[DFT-r2SCAN] Mn2Ge (P-62m): optical reflectivity R at 450 nm = 49 %, optical reflectivity R at 550 nm = 54 %, optical reflectivity R at 633 nm = 59 %, optical reflectivity R at 650 nm = 58 %
[r2SCAN+U] hexagonal elpasolite CrNaCs2F6 (remark: the magnetic order is undecided): net spin moment = 0.3 μ_B/atom
[r2SCAN with HSE06 band edges] MgHgO2 (R-3m), Al on Mg's site, in equilibrium with the phases into which the crystal would decompose (remark: further charges may be stable): ΔEf(q = +1) with the Fermi energy at the VBM = -1.45 eV
[DFT-r2SCAN] HfRh4Zn2Al (P4/mmm): real part of the relative permittivity at 633 nm = 6.2, imaginary permittivity ε″ at 633 nm = 18
[r2SCAN with HSE06 band edges] cubic Na2S, H(i) center: E_ZPL (hole capture, initial charge 0) = 2.02 eV, E_rel (h⁺ capture at q = 0) = 1.68 eV, mean phonon energy Eph for capture of a hole by the 0 charge state = 115 meV, Huang–Rhys factor (lower bound) for hole capture in the 0 charge state = 14.6, classical barrier ΔEb for non-radiative hole capture in the 0 charge state = 0.02 eV
[DFT (LDA)] Ag2CdZrS4 (I-42m): lowest ω_opt(Γ) (< 0 if imaginary) = 26.89 cm^-1
[DFT-r2SCAN] Fe3CoB4 (Pm): intermediate-to-maximum principal plasma frequency ratio = 0.89, planar-surface αs = 43 %, T_vis (daylight, 10 nm thick film) = 23 %, localised surface plasmon Q factor (−ε1/ε2) for 633 nm light = 0.00, R(633 nm) = 53 %, difference in reflectivity between polarization directions at a wavelength of 633 nm = 7 points
[r2SCAN+rVV10] C36H30N4 (P-1): elastic stiffness constant C44 = 5.9 GPa, elastic stiffness constant C55 = 4.3 GPa, elastic stiffness constant C66 = 5.1 GPa, elastic stiffness constant C14 = 0.4 GPa, elastic stiffness constant C15 = -1.8 GPa, elastic stiffness constant C16 = -2.0 GPa
[r2SCAN + SOC] GaRuO4 (gallium ruthenium oxide) (P21/c): anisotropy constant K = 0.60 MJ/m³
[r2SCAN+rVV10 shifted to the HSE06 gap] CaZrSe3 (Pnma): RI (long-wavelength limit) = 2.96, ε∞ = 8.77, 589 nm refractive index = 3.47, long-wavelength birefringence = 0.247, birefringence (λ = 589 nm) = 0.490, direct absorption edge (α = 1 μm⁻¹) = 1.45 eV
[r2SCAN + SOC] Rb3AuH4 (rubidium gold hydride) (Pmmn): valence-band spin splitting = 0.00 meV, VB spin-splitting coefficient α = 0.00 eV Å, CB spin splitting = 0.00 meV, spin-splitting parameter α of the conduction band = 0.00 eV Å
[DFT-HSE06] NaAlI4 (sodium aluminum iodide) (Pnma), (011)-oriented surface, I-terminated, with I and I beneath, from the bulk band edges: surface electron affinity χ = 2.5 eV
[WC] Sr2CN2F2 (P-3m1), uniaxial strain ∥ [1-100]: -1%: total energy per atom referenced to zero strain = 0.389 meV atom⁻¹, stress along the uniaxial loading direction (positive for tension) = -0.697 GPa
[r2SCAN shifted to the HSE06 gap] LiNd4AgO8 (lithium neodymium silver oxide) (Cmmm): n (E ∥ a, λ = 589 nm) = 2.34, index of refraction for b-polarized light (589 nm) = 2.00, refractive index at 589 nm for light polarized along c = 2.34
[r2SCAN+U] Cu3Mn2O8 (P-1): hole mass 16° off the a-axis = 2.6 m₀, hole mass 9° off [01−1] = 6.3 m₀, hole mass 15° off [1−1−1] = 9.6 m₀
[r2SCAN + SOC] NaCr5Se8 (sodium chromium selenide) (C2/m): spin-only saturation magnetization μ₀M_s = 0.58 T
[DFT-HSE06] Ca2AgO6I (R3), +1.5% uniaxial strain along [1-100]: computed Eg^dir = 2.945 eV
[DFT-r2SCAN] CaIn2TiO6 (calcium indium titanium oxide) (R3): incompressibility = 164 GPa
[DFT-r2SCAN] GaNbO4 (gallium niobium oxide) (C2/m), 600 K: 50% quantile of the κL-weighted phonon frequency distribution = 69 cm^-1, 90% quantile of the κL-weighted phonon frequency distribution = 328 cm^-1
[r2SCAN+rVV10] BaCa2LaTe4 (P2/m): abs. cross section per particle volume (small sphere in water, 400–700 nm) = 2.5 μm²/μm³, abs. cross section per particle volume (small sphere in water, 700–1350 nm) = 8.8 μm²/μm³
[DFT-PBEsol] CdZnSnSe4 (cadmium zinc tin selenide) (I-4), biaxially strained by +2% in the (001) plane (remark: doubtful): static k value = 12
[DFT-PBEsol] Mo3Rh2Pt intermetallic (P3m1): ρλ along the c-axis = 15.14 10⁻¹⁶ Ω m²
[r2SCAN with HSE06 band edges] ordered Mg0.2Zn0.8O (P3m1), V(O) center, 1b site (1/3, 2/3, 0.82), under the growth conditions most favorable for the defect (remark: further charges may be stable): ΔEf(q = +2) with the Fermi energy at the VBM = -2.32 eV, ΔEf(q = +1) with the Fermi energy at the VBM = -0.56 eV, ΔEf(q = 0) with the Fermi energy at the VBM = 0.76 eV
[evGW0@r2SCAN] MgHg2Zn3S6 (magnesium mercury zinc sulfide) (P3m1), at p = 1 GPa: computed band-gap energy = 2.0 eV